{"formula": "ordered TiGe₀.₅Si₁.₅", "sg": "Pmmn, orthorhombic", "xc": "r2SCAN", "rms displacement along one axis at 0 K (Ti) [Å]": 0.039, "rms displacement along one axis at 0 K (Ge) [Å]": 0.038, "rms displacement along one axis at 0 K (Si) [Å]": 0.048}
{"formula": "Ba3BiN", "sg": "P63/mmc", "xc": "r2SCAN+rVV10", "rms displacement along one axis at 0 K (Ba) [Å]": 0.044, "rms displacement along one axis at 0 K (Bi) [Å]": 0.040, "rms displacement along one axis at 0 K (N) [Å]": 0.068}
{"formula": "LiPSe₄Zn", "sg": "I4̄, tetragonal", "xc": "r2SCAN+rVV10", "rms displacement along one axis at 0 K (Li) [Å]": 0.094, "rms displacement along one axis at 0 K (Zn) [Å]": 0.051, "rms displacement along one axis at 0 K (P) [Å]": 0.048, "rms displacement along one axis at 0 K (Se) [Å]": 0.048}
{"formula": "BeCu₂Se₄Sn", "sg": "I4̄, tetragonal", "xc": "r2SCAN", "rms displacement along one axis at 0 K (Cu) [Å]": 0.053, "rms displacement along one axis at 0 K (Be) [Å]": 0.071, "rms displacement along one axis at 0 K (Sn) [Å]": 0.038, "rms displacement along one axis at 0 K (Se) [Å]": 0.042}
{"formula": "CuS₃ScSr", "sg": "Cmcm, orthorhombic", "xc": "r2SCAN", "rms displacement along one axis at 0 K (Sr) [Å]": 0.046, "rms displacement along one axis at 0 K (Cu) [Å]": 0.049, "rms displacement along one axis at 0 K (Sc) [Å]": 0.047, "rms displacement along one axis at 0 K (S) [Å]": 0.050}
{"formula": "chalcopyrite GaSb₀.₅As₀.₅", "xc": "r2SCAN+rVV10", "rms displacement along one axis at 0 K (Ga) [Å]": 0.044, "rms displacement along one axis at 0 K (Sb) [Å]": 0.038, "rms displacement along one axis at 0 K (As) [Å]": 0.041}
{"formula": "In₂O₆W", "sg": "P4₂/mnm, tetragonal", "xc": "r2SCAN", "rms displacement along one axis at 0 K (In) [Å]": 0.033, "rms displacement along one axis at 0 K (W) [Å]": 0.027, "rms displacement along one axis at 0 K (O) [Å]": 0.055}
{"formula": "β-O₈U₃", "xc": "r2SCAN+U", "rms displacement along one axis at 0 K (U) [Å]": 0.025, "rms displacement along one axis at 0 K (O) [Å]": 0.065}
{"formula": "O₆Sr₃V₂", "sg": "P1̄, triclinic", "xc": "r2SCAN+U", "rms displacement along one axis at 0 K (Sr) [Å]": 0.038, "rms displacement along one axis at 0 K (V) [Å]": 0.039, "rms displacement along one axis at 0 K (O) [Å]": 0.058}
{"formula": "β-TiBr3", "sg": "P63/mcm", "xc": "r2SCAN+U+rVV10", "rms displacement along one axis at 0 K (Ti) [Å]": 0.050, "rms displacement along one axis at 0 K (Br) [Å]": 0.052}
{"formula": "BaCaAg2As2", "sg": "P-3m1", "xc": "r2SCAN+rVV10", "rms displacement along one axis at 0 K (Ba) [Å]": 0.040, "rms displacement along one axis at 0 K (Ca) [Å]": 0.055, "rms displacement along one axis at 0 K (Ag) [Å]": 0.046, "rms displacement along one axis at 0 K (As) [Å]": 0.046}
{"formula": "Ba4Ir3TaO12", "sg": "R-3m", "xc": "r2SCAN", "rms displacement along one axis at 0 K (Ba) [Å]": 0.037, "rms displacement along one axis at 0 K (Ir) [Å]": 0.025, "rms displacement along one axis at 0 K (Ta) [Å]": 0.026, "rms displacement along one axis at 0 K (O) [Å]": 0.057}
{"formula": "Ba₃CoO₉Ru₂", "sg": "Cmcm, orthorhombic", "xc": "r2SCAN+U", "rms displacement along one axis at 0 K (Ba) [Å]": 0.037, "rms displacement along one axis at 0 K (Co) [Å]": 0.040, "rms displacement along one axis at 0 K (Ru) [Å]": 0.031, "rms displacement along one axis at 0 K (O) [Å]": 0.059}
{"formula": "half-Heusler CoSbTi", "sg": "F4̄3m, cubic", "xc": "r2SCAN", "rms displacement along one axis at 0 K (Ti) [Å]": 0.040, "rms displacement along one axis at 0 K (Co) [Å]": 0.037, "rms displacement along one axis at 0 K (Sb) [Å]": 0.031}
{"formula": "NaBa3SbO6", "sg": "R-3c", "xc": "r2SCAN", "rms displacement along one axis at 0 K (Na) [Å]": 0.062, "rms displacement along one axis at 0 K (Ba) [Å]": 0.036, "rms displacement along one axis at 0 K (Sb) [Å]": 0.030, "rms displacement along one axis at 0 K (O) [Å]": 0.060}
{"formula": "B₆Mn₅", "sg": "Cmmm, orthorhombic", "xc": "r2SCAN", "rms displacement along one axis at 0 K (Mn) [Å]": 0.035, "rms displacement along one axis at 0 K (B) [Å]": 0.053}
{"formula": "alpha-SnS", "sg": "Pnma", "xc": "r2SCAN+rVV10", "rms displacement along one axis at 0 K (Sn) [Å]": 0.045, "rms displacement along one axis at 0 K (S) [Å]": 0.056}
{"formula": "B₆Ba₇O₁₈Pd", "sg": "R3̄, rhombohedral", "xc": "r2SCAN", "rms displacement along one axis at 0 K (Ba) [Å]": 0.039, "rms displacement along one axis at 0 K (Pd) [Å]": 0.031, "rms displacement along one axis at 0 K (B) [Å]": 0.055, "rms displacement along one axis at 0 K (O) [Å]": 0.062}
{"formula": "Mg8Rh4B", "sg": "Fd-3m", "xc": "r2SCAN", "rms displacement along one axis at 0 K (Mg) [Å]": 0.060, "rms displacement along one axis at 0 K (Rh) [Å]": 0.040, "rms displacement along one axis at 0 K (B) [Å]": 0.063}